We ran r2SCAN on SrIrIO6 (P312) and found that its magnitude of the I quadrupole coupling constant is 168 MHz, its highest pure quadrupole resonance frequency of iodine is 50.4 MHz, its principal EFG component Vzz at the O site is -12.6 ×10²¹ V/m², its asymmetry parameter of the electric field gradient at O is 0.99, its magnitude of the O quadrupole coupling constant is 7.79 MHz and its highest pure quadrupole resonance frequency of oxygen is 2.06 MHz.

We ran HSE06 on Rb2ZnCl4 (No. 139) and found that its lattice parameter a is 5.049 Å, its cell parameter along the c axis is 15.97 Å, its volumetric mass density is 3.083 g/cm3 and its mean nearest-neighbour distance is 2.708 Å.

We ran r2SCAN+D3(BJ) on NbV3O10 (Pm) and found that its ΔEf is -2.52 eV atom⁻¹.

We ran r2SCAN on La6CuIn3 (No. 58) and found that its free-carrier plasma frequency is 1.46 eV, its vF,rms is 2.06 ×10⁵ m/s, its resistivity–mean free path product (ρλ) is 52.1 ×10⁻¹⁶ Ω m², its ωp,min is 1.36 eV, its plasma frequency along the direction where it is highest is 1.57 eV and its product of resistivity and electron mean free path along the most favourable axis is 44.1 ×10⁻¹⁶ Ω m².

When the (10-110) Ba4CaS5 surface (No. 166) (outermost layer Ba4CaS5, subsurface Ba4CaS5, from the bulk band edges) is calculated with HSE06, the surface electron affinity is 1.93 eV.

When Ba3Co(CN)3 (No. 176) is calculated with r2SCAN with spin–orbit coupling (remark: The undoped crystal's own electrons and holes change the coefficient by 10 μV/K or more up to 10¹⁸ per cm³ at 600 K and up to 10¹⁹ at 900 K, and the second set's often at heavier doping and lower temperature too. Those values hang on the gap, and on giving electrons and holes the same relaxation time. r2SCAN usually makes a gap too narrow. HSE06 gives these bands a gap of 1.18 eV), the intrinsic conductivity normalised by the relaxation time τ at 600 K is 0.0045 ×10¹⁸ per Ω m s and the intrinsic conductivity normalised by the relaxation time τ at 900 K is 0.089 ×10¹⁸ per Ω m s.

When orthorhombic ZnSiN2 (Pna21) (-1% biaxial strain in the (001) plane) is calculated with PBEsol, the lowest zone-center optical phonon frequency (negative if imaginary) is 142.7 cm-1, the ⟨ε∞⟩ is 5.186 and the long-wavelength refractive index n∞ averaged over polarisation directions is 2.277. In experiments on ZnSiN2 (Pna21), the refractive index is 2.205 (film, at 676.4 nm, along c, TE max guided mode, assumed to be n_z).

When SrMgF4 (No. 63) is calculated with r2SCAN (remark: has imaginary modes; without LO-TO splitting), the highest Γ-point phonon frequency is 610 cm-1.

We ran r2SCAN+rVV10 on C30H22Cl4CuN8O4 (No. 2) and found that its C–H nearest-neighbor distance is 1.08 Å, its C–N nearest-neighbor distance is 1.16 Å, its C–O nearest-neighbor distance is 1.22 Å, its closest N–N contact distance is 1.27 Å, its closest C–C contact distance is 1.38 Å and its C–Cl nearest-neighbor distance is 1.72 Å.

We ran r2SCAN+rVV10 shifted to the HSE06 gap on C15H19ClN2Pd (No. 2) and found that its refractive index at 589 nm at 36° to the c axis is 1.75, its refractive index at 589 nm for light polarized at 42° to b is 1.80 and its refractive index at 589 nm in a direction 46° from the a axis is 1.95.

We ran r2SCAN on ScCo3Si2 (C2/m) and found that its mean Bader effective charge QB of Sc is 1.64 e, its mean Bader effective charge QB of Co is -0.56 e and its mean Bader effective charge QB of Si is 0.02 e.

We ran r2SCAN on Co2Mn3S8 (No. 12) and found that its electron effective mass along a direction 3° from [100] is 0.53 mₑ, its effective electron mass in the b direction is 0.74 mₑ and its effective electron mass at 3° to the ab-plane normal is 2.4 mₑ.

We ran r2SCAN on Y2TiIr2 (No. 15) and found that its density of states at the Fermi level is 0.88 per eV per atom.

When SrTcO3 (No. 74) is calculated with r2SCAN, the ΔEf is -2.43 eV atom⁻¹.

We ran PBEsol on NbMo5 (No. 12) and found that its polycrystalline shear wave velocity is 3.422 km/s and its elastic Debye temperature θD is 455.1 K.

When Rb2CoFeS4 (No. 70) (absolute temperature 300 K) is calculated with r2SCAN+rVV10 (remark: These force constants put the top of the spectrum at 394 cm⁻¹, where frozen waves give 440, so the fit is doubtful), the lattice component of thermal conductivity (κl) is 1.4 W m-1 K-1, the monoisotopic lattice thermal conductivity is 1.4 W m-1 K-1, the phonon thermal conductivity for a grain size of 100 nm is 1.2 W m-1 K-1, the thermal diffusivity due to phonons is 0.95 mm²/s, the ρc_v is 1.49 MJ/(m³ K) and the heat-capacity-weighted anharmonic linewidth (% of frequency) is 3.2.